[r²SCAN] rhombohedral Fe53Bi [R32, #155]: magnetic moment = 2.71 μB per atom
[r²SCAN] monoclinic CaNiPt3S5O3 [Cm, #8] (remark: not the ground state): magnetic moment = 0.15 μB per atom
[GGA-PBEsol] monoclinic CmS2 [P21/m, #11], -0.8% uniaxial strain along [001]: magnetic moment = 0.00 μB per atom
[GGA-PBEsol] NdYGa4Sb2 [P4/mmm], 2 + 2 superlattice: magnetic moment = 0.42 μB per atom
[HSE06+D3] orthorhombic Cs2Te [Pnma, #62]: magnetic moment = 0.00 μB per atom
[HSE06+D3] cubic ScCo2 [Fd-3m, #227] (remark: in its own antiferromagnetic order): magnetic moment = 0.00 μB per atom
[r²SCAN+rVV10] trigonal Cr2Al [P-3m1, #164]: magnetic moment = 0.00 μB per atom
[r²SCAN] rhombohedral Ba7GdAlZrTi6O24 [R3m, #160] (remark: the magnetic order is undecided): magnetic moment = 0.17 μB per atom
[HSE06+D3] orthorhombic TaMo2TcS8 [Cmcm, #63]: magnetic moment = 0.00 μB per atom
[r²SCAN+U] LiCaPuF8 [C2]: magnetic moment = 0.27 μB per atom
[GGA-PBEsol] rhombohedral Cr3Zn3O8 [R-3m, #166], on the lattice of Mo3Zn3O8: magnetic moment = 0.57 μB per atom
[BEEF-vdW] tetragonal Fe5Pt4Ni [P4/mmm, #123], +1.5% uniaxial strain along [001]: magnetic moment = 1.62 μB per atom
[r²SCAN] tetragonal La5Au2In [I4/mcm, #140]: magnetic moment = 0.14 μB per atom
[r²SCAN] BaPrAlO4 [I4mm] (remark: doubtful: the cell isn't fully relaxed): magnetic moment = 0.29 μB per atom
[r²SCAN] orthorhombic Sr6Pt2In [Immm, #71]: magnetic moment = 0.10 μB per atom
[r²SCAN+rVV10] ThHf3Zr4TeS23 [Pm]: magnetic moment = 0.00 μB per atom
[r²SCAN+U] orthorhombic YAcCr2O8 [F222, #22]: magnetic moment = 0.17 μB per atom
[r²SCAN+rVV10] Sn3MoO6 [P-1]: magnetic moment = 0.00 μB per atom
[r²SCAN] triclinic CaGe2Bi2 [P-1, #2]: magnetic moment = 0.00 μB per atom
[r²SCAN] tetragonal Sc2Fe5ZnB2 [P4/mbm, #127]: magnetic moment = 0.82 μB per atom
[r²SCAN] tetragonal LaRh2Cu4 [I4/mmm, #139]: magnetic moment = 0.18 μB per atom
[r²SCAN+rVV10] monoclinic Ba4PdSeBr2 [P2/m, #10]: magnetic moment = 0.19 μB per atom
[r²SCAN+rVV10] rhombohedral MgSc2Te4 [R-3m, #166]: magnetic moment = 0.00 μB per atom
[TPSS] MnB2 [P6/mmm], on the lattice of NbB2: magnetic moment = 1.01 μB per atom; vs measured: unstrained MnB2 (AlB2 type, P6/mmm): saturation moment per atom = 0.0633 μB